- Fe2Ge in P-3m1: r²SCAN germanium site moment -0.10 μ_B